r²SCAN+rVV10 gives UNi4Zn (F-43m) a volume of the conventional unit cell (Z = 4) of 314.9 Å³.